Calculated properties

Crystal; Symmetry; Case; Theory; Remark; Result
SrMg3Ga; Cmcm; -; PET-MAD-S 1.6 (machine-learned potential); -; "shear modulus (Hill average) 10.11 GPa; Young's modulus (Hill average) 27.47 GPa; highest zone-centre vibration of the computed cell 269.4 cm⁻¹; Poisson's ratio (Hill average) 0.358; longitudinal speed of sound in a polycrystal 3.992 km/s; transverse speed of sound in a polycrystal 1.878 km/s"
Ag2ZnSiSSe3; Cm; constrained to the Ag2CdSiSSe3 lattice; GGA-PBEsol; -; "shear modulus (Hill average) 19.32 GPa; Young's modulus (Hill average) 51.03 GPa; Poisson's ratio (Hill average) 0.321; longitudinal speed of sound in a polycrystal 3.832 km/s; transverse speed of sound in a polycrystal 1.968 km/s"
Cd3ZnSTe3; R3m; -; Stillinger-Weber (force field); -; "shear modulus (Hill average) 22.99 GPa; Young's modulus (Hill average) 59.59 GPa; elastic constant C11 82.35 GPa; elastic constant C12 33.60 GPa; elastic constant C13 30.55 GPa; elastic constant C33 83.96 GPa"
GaAl2As3; C222; -; PET-OMAD-S (machine-learned potential); -; "shear modulus (Hill average) 36.74 GPa; Young's modulus (Hill average) 92.95 GPa; Poisson's ratio (Hill average) 0.265; Vickers hardness (empirical estimate) 5.547 GPa; longitudinal speed of sound in a polycrystal 5.220 km/s; transverse speed of sound in a polycrystal 2.951 km/s"
NbIr3Ga2; P4/mmm; at 5 GPa; SevenNet-l3i5 (machine-learned potential); -; "shear modulus (Hill average) 51.19 GPa; Young's modulus (Hill average) 143.8 GPa; elastic constant C11 343.4 GPa; elastic constant C12 201.9 GPa; elastic constant C13 211.5 GPa; elastic constant C33 320.5 GPa"
MgCdSe2; Amm2; constrained to the MgCdTe2 lattice; PET-MAD-S 1.6 (machine-learned potential); -; "shear modulus (Hill average) 6.29 GPa; Young's modulus (Hill average) 15.87 GPa; Poisson's ratio (Hill average) 0.261; longitudinal speed of sound in a polycrystal 2.353 km/s; transverse speed of sound in a polycrystal 1.339 km/s; elastic Debye temperature 135.7 K"
P2Se3; P-3m1; constrained to the As2Se3 lattice; r2SCAN+D3(BJ); -; "shear modulus (Hill average) 16.52 GPa; Young's modulus (Hill average) 38.40 GPa; elastic constant C11 97.35 GPa; elastic constant C12 16.02 GPa; elastic constant C13 1.62 GPa"
Ga4PAs2Sb; P-42m; -; GGA-PBEsol; -; "shear modulus (Hill average) 40.69 GPa; Young's modulus (Hill average) 101.6 GPa; elastic constant C11 106.5 GPa; elastic constant C12 47.82 GPa; elastic constant C13 48.04 GPa; elastic constant C33 106.0 GPa"
CaSn2Te3; P-3m1; -; PET-OMat-S (machine-learned potential); -; "shear modulus (Hill average) 22.62 GPa; Young's modulus (Hill average) 56.81 GPa; elastic constant C11 66.07 GPa; elastic constant C12 19.32 GPa; elastic constant C13 29.84 GPa; elastic constant C33 59.01 GPa"
TiVS2Se2; P-3m1; -; DFT-LDA; doubtful; "shear modulus (Hill average) 40.74 GPa; Young's modulus (Hill average) 97.54 GPa; elastic constant C11 165.1 GPa; elastic constant C12 33.56 GPa; elastic constant C13 19.02 GPa; elastic constant C33 63.49 GPa"
Y3NiCd2; P-3m1; -; MACE-MPA-0 (machine-learned potential); -; "shear modulus (Hill average) 27.36 GPa; Young's modulus (Hill average) 71.56 GPa; elastic constant C11 99.68 GPa; elastic constant C12 53.10 GPa; elastic constant C13 35.09 GPa; elastic constant C33 113.3 GPa"
Ga4SnSb2S; Fmm2; -; MACE-MPA-0+D3(BJ) (machine-learned potential); -; "shear modulus (Hill average) 18.05 GPa; Young's modulus (Hill average) 48.34 GPa; highest zone-centre vibration of the computed cell 230.8 cm⁻¹; Poisson's ratio (Hill average) 0.339; longitudinal speed of sound in a polycrystal 3.768 km/s; transverse speed of sound in a polycrystal 1.859 km/s"